Simulation summary

| crystal | symmetry | case | functional | remark | result |
|---|---|---|---|---|---|
| FeVSe₄ | #8 | - | r2SCAN+rVV10 | metallic, and in good metals electrons carry most of the heat | K/μ 1.83; longitudinal wave speed c_L 3.26 km s⁻¹; v_t 1.83 km s⁻¹; mean sound velocity v_m 2.04 km s⁻¹; Debye temperature θ_D 225 K; κ_L,min 0.53 W/m·K |
| Pt₄Ni₅ | - | (100) surface slab, about 8 Å thick ({110} on the underlying cubic axes), with Co for the outermost Ni | HSE06 | doubtful: the cells may be in different spin or electronic states, so their differences needn't come from the stated change | magnetic moment 0.92 μB/atom |